Simulation summary

Calculations on LuNi5 (space group P6/mmm) with r2SCAN meta-GGA yield a real part of the dielectric function at 633 nm of -6.2 and an ε_2 at 633 nm of 21.